Compound, Symmetry, System, Theory, Result
Co4Al2Si3Ge, Cm, at a pressure of 15 GPa, r2SCAN, distance from germanium to the furthest atom in its first coordination sphere 2.744 Å; dilatation ΔV/V -6.627 %
YNiGe2, Cmcm, +1% (010) biaxial strain, r2SCAN, distance from germanium to the furthest atom in its first coordination sphere 2.496 Å; strain component in the direction normal to (010) -1.101 %